Computed values

According to SCAN, magnesium iron hydride (Fm-3m, #225) has a unit cell volume (Z = 4) of 256.2 Å³ and a volume per atom of 7.115 Å³.
At the r2SCAN meta-GGA level, Heusler Rh2CuSn (Fm-3m, #225) shows a volume of the unit cell (Z = 4) of 233.0 Å³.
At the AM05 level, NbTa (P4/mmm, #123) shows a cell volume of 35.96 Å³ and a number of formula units Z of 1.
At the r2SCAN+rVV10 level, Rb6I3BrCl2 (C2/m, #12) shows a unit cell volume (Z = 2) of 1015 Å³.
At the PET-OMAD-S (machine-learned potential) level, AgAlSi (P4/nmm) shows a unit cell volume of 100.7 Å³, a number of formula units Z of 2 and a volume per atom of 16.78 Å³.
At the r2SCAN meta-GGA level, CsRbO (P21/m, #11) shows a volume of the unit cell of 172.1 Å³, a number of formula units Z of 2 and a volume per atom of 28.68 Å³.
According to DFT (PBEsol), PdCoO2 delafossite has a cell volume V (hexagonal axes) of 121.0 Å³, a number of formula units Z of 3 and a volume per atom of 10.08 Å³.
At the PET-OMat-S (machine-learned potential) level, Co10CuNi (Cm) shows a volume of the unit cell (24 atoms) of 261.2 Å³.